r²SCAN+rVV10 with HSE06 band edges run on LuMg(100) (Pm-3m)/In2S3(001) (I41/amd) (remark: this method failed a lab check: a barrier's change between two metals on one substrate) finished: φ_Bn = 0.42 eV, φ_Bp = 1.52 eV
r²SCAN+rVV10 with HSE06 band edges run on I4/mcm Mo5Si3(110) on F-43m AlP(110) (remark: this method failed a lab check: a barrier's change between two metals on one substrate) finished: φ_Bn = 0.708 eV, φ_Bp = 1.56 eV
r²SCAN with HSE06 band edges run on ZrSi2 on top of GaP(001) (remark: this method failed a lab check: a barrier's change between two contacts on one III–V crystal; this method failed a lab check: a barrier's change between two nitrides or other such compounds on Si or Ge) finished: φ_Bn = 1.13 eV, φ_Bp = 1.10 eV
r²SCAN with HSE06 band edges run on Rh on top of diamond(111) (remark: this method failed its lab check) finished: φ_Bn = 4.28 eV, φ_Bp = 1.01 eV
r²SCAN+rVV10 with HSE06 band edges run on SrAg5(10-10) (P6/mmm)/CaMg2N2(0001) (P-3m1) (remark: this method failed a lab check: a barrier's change between two metals on one substrate) finished: φ_Bn = 2.54 eV, φ_Bp = 0.766 eV
r²SCAN with HSE06 band edges run on MoSi2 on top of H-terminated diamond(110) (remark: this method failed its lab check) finished: φ_Bn = 4.90 eV, φ_Bp = 0.39 eV
r²SCAN+rVV10 with HSE06 band edges run on Pt3Sn(111)/Mg2SiO4(100) interface finished: φ_Bn = 3.71 eV
r²SCAN with HSE06 band edges run on MoNi4 on top of Si(001) (remark: this method failed its lab check) finished: φ_Bn = 0.44 eV, φ_Bp = 0.68 eV